DFT results

Task: estimate the r2SCAN result for Sr2SnSe3F2 in Pnma.
Answer: phonon entropy at 50 K 39.2 J/(mol K), phonon entropy at 100 K 110.4 J/(mol K), phonon entropy at 200 K 220.8 J/(mol K), phonon entropy at 298 K 293.6 J/(mol K), phonon entropy at 600 K 429.6 J/(mol K) and phonon entropy at 1000 K 530.4 J/(mol K)

Q: What does PBEsol+DMFT give for the (10-10) surface of V2ZnN in P63/mmc (5.0 Å film)?
A: The electronic specific-heat coefficient γ is 10.208 mJ/(mol K²).

Q: What does PBEsol+DMFT give for ordered YTa0.5Nb0.5Si in P-4m2?
A: The electronic specific-heat coefficient γ is 11.136 mJ/(mol K²).

Task: estimate the r2SCAN+rVV10, harmonic result for Rb5O in P4/mbm.
Answer: ratio of the frequencies just above and just below the lowest phonon gap in r2SCAN (1 for a gapless spectrum) 1.49, vibrational zero-point energy at the r²SCAN level 14.4 meV atom⁻¹ and vibrational entropy S_vib at 298 K (r2SCAN) 346.2 J/(mol K)

Task: estimate the r2SCAN result for BaRhSn2Ge in I4mm.
Answer: energy above the hull (EAH) 10 meV atom⁻¹, energy of cohesion 4.21 eV per atom, total DOS at the Fermi energy 0.44 per eV per atom, bare Sommerfeld coefficient 5.25 mJ/(mol K²), density 7.38 g/cm^3 and E_form (SOC) -0.630 eV per atom

Q: What does r2SCAN+rVV10 give for TlAgHgCl5 in C2/c?
A: The energy above the hull (EAH) is 84 meV atom⁻¹, the energy of cohesion is 2.40 eV per atom, the total DOS at the Fermi energy is 0.11 per eV per atom, the bare Sommerfeld coefficient is 2.16 mJ/(mol K²), the density is 5.13 g/cm^3 and the E_form (SOC) is -0.777 eV per atom.

Task: estimate the r2SCAN result for La4Co2Sn5 in C2/m.
Answer: energy above the hull (EAH) 52 meV atom⁻¹, energy of cohesion 4.43 eV per atom, total DOS at the Fermi energy 0.34 per eV per atom, bare Sommerfeld coefficient 8.7 mJ/(mol K²), density 7.13 g/cm^3 and E_form (SOC) -0.666 eV per atom

Task: estimate the r2SCAN, harmonic result for ScNi in Pm-3m.
Answer: ratio of the frequencies just above and just below the lowest phonon gap in r2SCAN (1 for a gapless spectrum) 1, vibrational zero-point energy at the r²SCAN level 29.9 meV atom⁻¹ and vibrational entropy S_vib at 298 K (r2SCAN) 68.0 J/(mol K)

Task: estimate the self-consistent phonons (a learned potential corrected by r2SCAN+rVV10, on DFT's structure as the potential relaxed it when warm) result for SiSeS in P21/c (temperature: 20).
Answer: vibrational entropy at 20 K by SCPH in a potential corrected to r2SCAN 1.5 J/(mol K)

Task: estimate the r2SCAN result for Ni2PtZn in P4/mmm.
Answer: energy above the hull (EAH) 58 meV atom⁻¹, energy of cohesion 4.37 eV per atom, total DOS at the Fermi energy 0.63 per eV per atom, bare Sommerfeld coefficient 5.92 mJ/(mol K²), density 12.64 g/cm^3 and E_form (SOC) -0.250 eV per atom

Q: What does r2SCAN give for CaTiTeO6 in P-31c?
A: The phonon entropy at 50 K is 9.0 J/(mol K), the phonon entropy at 100 K is 36.0 J/(mol K), the phonon entropy at 200 K is 99.9 J/(mol K), the phonon entropy at 298 K is 157.5 J/(mol K), the phonon entropy at 600 K is 288.9 J/(mol K) and the phonon entropy at 1000 K is 396.9 J/(mol K).

Task: estimate the r2SCAN result for ScAgTe2 in P-3m1.
Answer: 298.15 K entropy 181.88 J/(mol K)

Q: What does PBEsol+DMFT give for TaW2Ru in Fm-3m (cell parameters taken from TaW2Ag)?
A: The electronic specific-heat coefficient γ is 9.048 mJ/(mol K²).

Q: What does PET-OMAD-S (machine-learned potential) give for BaPbTe2 in R-3m?
A: The lowest optical phonon frequency at Γ (imaginary shown as negative) is 48.93 cm⁻¹, the mean linear thermal expansivity at 300 K is 24.91 ppm/K, the mean Gruneisen parameter ⟨γ⟩ (300 K) is 2.325, the molar heat capacity at constant pressure and 300 K is 103.84 J/(mol K) and the 298.15 K entropy is 215.12 J/(mol K).

Task: estimate the PBEsol+DMFT result for La2PdZnAs2O2 in P-4m2 (+1.6% biaxial strain in the (110) plane).
Answer: electronic specific-heat coefficient γ 10.272 mJ/(mol K²)

Q: What does r2SCAN give for CaAg2Au in Cmcm?
A: The energy above the hull (EAH) is 43 meV atom⁻¹, the energy of cohesion is 3.20 eV per atom, the total DOS at the Fermi energy is 0.32 per eV per atom, the bare Sommerfeld coefficient is 3.00 mJ/(mol K²), the density is 8.75 g/cm^3 and the E_form (SOC) is -0.391 eV per atom.

Task: estimate the PBEsol+DMFT result for RuRh3 in P63/mmc.
Answer: electronic specific-heat coefficient γ 17.176 mJ/(mol K²)
Experimentally, Rh0.75Ru0.25 (alloy, Fm-3m) has a Sommerfeld coefficient of 4.385 mJ/(mol K²) (low-temperature specific heat).

Q: What does r2SCAN give for MgAgAs-type LuPtSb?
A: The Cv (T = 50 K) is 32.4 J/(mol K), the Cv (T = 100 K) is 58.5 J/(mol K), the Cv (T = 200 K) is 70.2 J/(mol K), the Cv (T = 298 K) is 72.6 J/(mol K), the Cv (T = 600 K) is 74.4 J/(mol K) and the Cv (T = 1000 K) is 74.7 J/(mol K).

Q: What does r2SCAN give for KGdP2O7·2H2O in P21/c?
A: The Cv (T = 50 K) is 58 J/(mol K), the Cv (T = 100 K) is 122 J/(mol K), the Cv (T = 200 K) is 206 J/(mol K), the Cv (T = 298 K) is 257 J/(mol K), the Cv (T = 600 K) is 335 J/(mol K) and the Cv (T = 1000 K) is 371 J/(mol K).

Task: estimate the r2SCAN result for ordered ZrIn0.75Al0.25 in P4/mmm.
Answer: energy above the hull (EAH) 13 meV atom⁻¹, energy of cohesion 4.64 eV per atom, total DOS at the Fermi energy 0.59 per eV per atom, bare Sommerfeld coefficient 2.80 mJ/(mol K²) and density 7.19 g/cm^3

Q: What does r2SCAN+rVV10 give for ordered InTe0.5Se0.5 in P-6m2?
A: The phonon entropy at 50 K is 16.8 J/(mol K), the phonon entropy at 100 K is 38.6 J/(mol K), the phonon entropy at 200 K is 68.4 J/(mol K), the phonon entropy at 298 K is 87.4 J/(mol K), the phonon entropy at 600 K is 121.6 J/(mol K) and the phonon entropy at 1000 K is 147.0 J/(mol K).

Task: estimate the r2SCAN result for trippkeite copper(II) metaarsenite (CuAs2O4).
Answer: phonon entropy at 50 K 20.3 J/(mol K), phonon entropy at 100 K 53.2 J/(mol K), phonon entropy at 200 K 113.4 J/(mol K), phonon entropy at 298 K 162.4 J/(mol K), phonon entropy at 600 K 267.4 J/(mol K) and phonon entropy at 1000 K 352.1 J/(mol K)

Q: What does r2SCAN give for CaY2HfAs4 in P2/m?
A: The energy above the hull (EAH) is 57 meV atom⁻¹, the energy of cohesion is 5.05 eV per atom, the total DOS at the Fermi energy is 0.12 per eV per atom, the bare Sommerfeld coefficient is 2.16 mJ/(mol K²), the density is 6.14 g/cm^3 and the E_form (SOC) is -1.531 eV per atom.

Task: estimate the r2SCAN result for LaCo4Zn in P-6m2.
Answer: energy above the hull (EAH) 132 meV atom⁻¹, energy of cohesion 4.04 eV per atom, total DOS at the Fermi energy 0.84 per eV per atom, bare Sommerfeld coefficient 11.88 mJ/(mol K²) and density 8.16 g/cm^3

Q: What does PBEsol+DMFT give for Sc2ZrCo3 in P4/mmm?
A: The electronic specific-heat coefficient γ is 22.374 mJ/(mol K²).

Task: estimate the r2SCAN+U result for BaMg4Mn6O15 in Im-3m.
Answer: energy above the hull (EAH) 2 meV atom⁻¹, total DOS at the Fermi energy 0.06 per eV per atom, bare Sommerfeld coefficient 3.6 mJ/(mol K²) and density 4.72 g/cm^3

Task: estimate the r2SCAN result for Sr3P4O13 (strontium tetraphosphate) in P-1.
Answer: Cv (T = 50 K) 68 J/(mol K), Cv (T = 100 K) 156 J/(mol K), Cv (T = 200 K) 264 J/(mol K), Cv (T = 298 K) 332 J/(mol K), Cv (T = 600 K) 430 J/(mol K) and Cv (T = 1000 K) 470 J/(mol K)

Task: estimate the r2SCAN result for ScZrFe in C2/m.
Answer: energy above the hull (EAH) 134 meV atom⁻¹, energy of cohesion 4.77 eV per atom, total DOS at the Fermi energy 0.82 per eV per atom, bare Sommerfeld coefficient 5.76 mJ/(mol K²) and density 5.37 g/cm^3

Q: What does r2SCAN+U give for Ni2PuO6 in Pnnm?
A: The energy above the hull (EAH) is 127 meV atom⁻¹, the total DOS at the Fermi energy is 0.30 per eV per atom, the bare Sommerfeld coefficient is 6.39 mJ/(mol K²), the density is 7.48 g/cm^3 and the E_form (SOC) is -1.727 eV per atom.

Task: estimate the PBEsol+DMFT result for NiCuAs2 in P-3m1.
Answer: electronic specific-heat coefficient γ 3.576 mJ/(mol K²)

Q: What does r2SCAN give for ScMg2Pd2 in C2/m?
A: The energy above the hull (EAH) is 62 meV atom⁻¹, the energy of cohesion is 3.75 eV per atom, the total DOS at the Fermi energy is 0.35 per eV per atom, the bare Sommerfeld coefficient is 4.20 mJ/(mol K²) and the density is 5.80 g/cm^3.

Task: estimate the r2SCAN result for La6CoRu in R-3.
Answer: energy above the hull (EAH) 79 meV atom⁻¹, energy of cohesion 4.42 eV per atom, total DOS at the Fermi energy 0.89 per eV per atom, bare Sommerfeld coefficient 16.72 mJ/(mol K²) and density 6.12 g/cm^3